## NaCrBr₃ (P1̄)
r²SCAN+rVV10 results
unit cell volume: 268.1 Å³
number of atoms in the cell: 10
volume per atom: 26.81 Å³

## MoReS₄ (P3̄m1)
r²SCAN+D3(BJ) results
unit cell volume (Z = 2): 213.2 Å³
volume per atom: 17.77 Å³

## HfPd₂Cu (P4/mmm)
PET-MAD-S 1.6 (machine-learned potential) results
unit cell volume: 62.84 Å³
number of formula units Z: 1

## LiNa₂BiCl₆ (R3)
SevenNet-0+D3(BJ) (machine-learned potential) results
unit cell volume (hexagonal axes): 738.7 Å³
number of atoms in the cell: 30
volume per atom: 24.62 Å³

## Co₇Ni₂ (P3̄1m)
DFT (r2SCAN) results
unit cell volume: 96.06 Å³
number of formula units Z: 1

## TiO₂ (R3̄)
HSE06+D3 results
unit cell volume (hexagonal axes): 648.5 Å³
number of formula units Z: 18

## HgZn₇Te₈ (P3m1)
DFT (r2SCAN) results
unit cell volume (16 atoms): 470.1 Å³
volume per atom: 29.38 Å³

## TiTaNbC3 (I4mm)
CHGNet 0.3.0 (machine-learned potential) results
unit cell volume: 132.2 Å³
number of formula units Z: 2
volume per atom: 11.02 Å³

## PtAlO₄ (Cmmm)
DFT (r2SCAN) results
unit cell volume (12 atoms): 118.8 Å³

## MgCd4S2Se3 (R3m)
r²SCAN+rVV10 results
unit cell volume (hexagonal axes): 795.3 Å³
number of formula units Z: 3

## wurtzite SiGe
DFT (r2SCAN) results
unit cell volume (4 atoms): 85.56 Å³

## D022 VPd₃ (I4/mmm)
SevenNet-l3i5 (machine-learned potential) results
unit cell volume (8 atoms): 117.8 Å³